Crystal, Symmetry, Functional, Result
monoclinic TlHgCoCl5 (thallium mercury cobalt chloride), C2/c, r²SCAN+U+rVV10, unit cell volume (32 atoms) 866.2 Å³
BaSO4, Pnma, r2SCAN, unit cell volume 348.5 Å³; number of formula units Z 4; volume per atom 14.52 Å³
monoclinic Rh4GeSb3, Pm, r2SCAN, unit cell volume 142.1 Å³; number of formula units Z 1
orthorhombic SiO2, Ima2, MACE-MPA-0 (machine-learned potential), unit cell volume 446.0 Å³; number of atoms in the cell 24; volume per atom 18.58 Å³
hexagonal NbMoN2 (niobium molybdenum nitride), P-6m2, PW91, unit cell volume 42.11 Å³; number of formula units Z 1
tetragonal Mg3ZnO4 (magnesium zinc oxide), P4/mmm, PBEsol, unit cell volume 75.60 Å³; number of formula units Z 1; volume per atom 9.450 Å³
orthorhombic ZnMgSe2 (zinc magnesium selenide), Pmc21, PBEsol, unit cell volume 194.2 Å³; number of formula units Z 2
hexagonal intermetallic TaRuCo, P63/mmc, LDA, unit cell volume (6 atoms) 79.12 Å³